Simulation summary

When Ba2 O6 Ru1 Sc1 (No. 225) is calculated with HSE06 hybrid DFT (remark: not the ground state), the volume of the unit cell (Z = 4) is 533.7 Å³.
We ran r2SCAN meta-GGA on EuTl3 (Pm-3m) and found that its conventional cell volume is 113.5 Å³, its number of atoms in the cell is 4 and its volume per atom is 28.37 Å³.
We ran r2SCAN meta-GGA on Gd4 Mo4 O11 (No. 55) and found that its unit cell volume (Z = 4) is 984.2 Å³.
We ran rVV10 on Hg1 Se1 Sn1 Te1 (No. 160) and found that its conventional cell volume (hexagonal axes, Z = 3) is 347.0 Å³ and its volume per atom is 28.92 Å³.
We ran PET-OMAD-S (machine-learned potential) on NaCl-type InTe and found that its cell volume V is 232.3 Å³ and its number of formula units Z is 4.
We ran r2SCAN meta-GGA on GaSiO2 (C2) and found that its unit-cell volume (160 atoms) is 2467 Å³.
We ran GGA-PBEsol on Li3 O4 V1 (No. 13) and found that its unit-cell volume is 133.5 Å³ and its number of atoms in the cell is 16.
We ran r2SCAN meta-GGA on Co1 Fe1 Ge1 Zn1 (No. 119) and found that its unit-cell volume is 96.32 Å³ and its number of atoms in the cell is 8.
When As2 Ba1 Ca2 O8 (No. 148) is calculated with HSE06 hybrid DFT, the unit cell volume (hexagonal axes, 39 atoms) is 531.6 Å³ and the volume per atom is 13.63 Å³.
We ran GGA-PBE on In2 N5 Sc2 Y1 (No. 139) and found that its volume of the unit cell (Z = 2) is 256.9 Å³ and its volume per atom is 12.84 Å³.
When Al1 Pt1 Zn1 (No. 216) is calculated with GGA-PBE, the conventional cell volume is 211.1 Å³ and the number of formula units Z is 4.
When Cu3Ag3Sn2Sb2 (Pm) is calculated with HSE06 hybrid DFT, the cell volume (Z = 1) is 198.1 Å³.
When Ga7 S10 (No. 155) is calculated with r2SCAN meta-GGA, the cell volume (hexagonal axes) is 2310 Å³ and the number of atoms in the cell is 102.
We ran PET-MAD-S 1.6 (machine-learned potential) on As1 Ba6 Br4 Cl2 Sb1 (No. 139) and found that its unit cell volume is 1172 Å³ and its number of formula units Z is 2.
When Ga4 Ge1 Se2 Si1 (No. 82) is calculated with r²SCAN+D3(BJ), the volume of the unit cell is 371.8 Å³ and the number of atoms in the cell is 16.
When Ni5Al6O14 (Pmma) is calculated with r2SCAN meta-GGA, the unit cell volume is 468.0 Å³ and the number of formula units Z is 2.